Q: What does r²SCAN give for Li3CmBi2 in P-3m1?
A: The electronic density of states at the Fermi level N(EF) is 0.035 per eV per atom.

Q: What does r²SCAN give for Ta3Mn8Al in P3m1?
A: The electronic density of states at the Fermi level N(EF) is 0.57 per eV per atom.

Q: What does r²SCAN give for Au6Zn8Ge in R-3?
A: The electronic density of states at the Fermi level N(EF) is 0.25 per eV per atom.

Task: estimate the r²SCAN result for MnRuAl2 in P4/mmm.
Answer: electronic density of states at the Fermi level N(EF) 0.23 per eV per atom

Task: estimate the r²SCAN result for CdP3 in Pmmn.
Answer: electronic density of states at the Fermi level N(EF) 0.090 per eV per atom

Q: What does r²SCAN give for Ho2Pd2In in P4/mbm?
A: The electronic density of states at the Fermi level N(EF) is 0.49 per eV per atom.

Task: estimate the r²SCAN result for SrInGa in Imm2.
Answer: electronic density of states at the Fermi level N(EF) 0.21 per eV per atom

Task: estimate the r²SCAN result for TaNi7P2 in I4/mmm.
Answer: electronic density of states at the Fermi level N(EF) 0.76 per eV per atom

Q: What does r²SCAN give for YMgPtCu in F-43m?
A: The electronic density of states at the Fermi level N(EF) is 0.58 per eV per atom.

Q: What does r²SCAN give for Ca2YRh4Sb3 in P-4m2?
A: The electronic density of states at the Fermi level N(EF) is 0.44 per eV per atom.

Q: What does r²SCAN give for Au6Sn12Ge in R-3?
A: The electronic density of states at the Fermi level N(EF) is 0.32 per eV per atom.

Task: estimate the r²SCAN result for Y2RuPt3Ga4 in P-4m2.
Answer: electronic density of states at the Fermi level N(EF) 0.43 per eV per atom

Task: estimate the r²SCAN result for Nb6SnSb in Amm2.
Answer: electronic density of states at the Fermi level N(EF) 0.54 per eV per atom

Task: estimate the r²SCAN result for YMgRh4Al2 in P4/mmm.
Answer: electronic density of states at the Fermi level N(EF) 0.23 per eV per atom

Q: What does r²SCAN give for Gd2HgPb3 in Cmmm?
A: The electronic density of states at the Fermi level N(EF) is 0.48 per eV per atom.

Task: estimate the r²SCAN result for BaGaAl3 in I4mm.
Answer: electronic density of states at the Fermi level N(EF) 0.24 per eV per atom

Q: What does r²SCAN give for PdBiSb in P2_13?
A: The electronic density of states at the Fermi level N(EF) is 0.35 per eV per atom.

Q: What does r²SCAN give for VAu6Zn in P4/mmm?
A: The electronic density of states at the Fermi level N(EF) is 0.35 per eV per atom.

Q: What does r²SCAN give for LaPdAg2In4 in R-3m?
A: The electronic density of states at the Fermi level N(EF) is 0.43 per eV per atom.

Q: What does r²SCAN give for Sr2MgNi2 in Immm?
A: The electronic density of states at the Fermi level N(EF) is 0.53 per eV per atom.

Q: What does r²SCAN give for La3Pd2B2N3 in I4/mmm?
A: The electronic density of states at the Fermi level N(EF) is 0.38 per eV per atom.

Task: estimate the r²SCAN result for La8CoAg2 in C2/m.
Answer: electronic density of states at the Fermi level N(EF) 0.86 per eV per atom

Task: estimate the r²SCAN result for Ti4NbIr3 in Pmmm.
Answer: electronic density of states at the Fermi level N(EF) 0.59 per eV per atom

Task: estimate the r²SCAN result for Pd5Bi2Se2 in C2/m.
Answer: electronic density of states at the Fermi level N(EF) 0.39 per eV per atom

Task: estimate the r²SCAN result for EuRh3C in Pm-3m.
Answer: electronic density of states at the Fermi level N(EF) 1.37 per eV per atom

Q: What does r²SCAN give for Hf2NiB2 in Cmmm?
A: The electronic density of states at the Fermi level N(EF) is 0.42 per eV per atom.

Task: estimate the r²SCAN result for MgInGa in P-62m.
Answer: electronic density of states at the Fermi level N(EF) 0.34 per eV per atom

Task: estimate the r²SCAN result for Cu4Zn5Al in C2/m.
Answer: electronic density of states at the Fermi level N(EF) 0.26 per eV per atom

Q: What does r²SCAN give for Pd4Ag3Sn in I4/mmm?
A: The electronic density of states at the Fermi level N(EF) is 0.29 per eV per atom.

Task: estimate the r²SCAN result for Y2Ag5Al5 in Pmmm.
Answer: electronic density of states at the Fermi level N(EF) 0.28 per eV per atom

Q: What does r²SCAN give for CaCu6In6 in Immm?
A: The electronic density of states at the Fermi level N(EF) is 0.30 per eV per atom.

Q: What does r²SCAN give for Ti5Sn2Sb in Pbam?
A: The electronic density of states at the Fermi level N(EF) is 0.61 per eV per atom.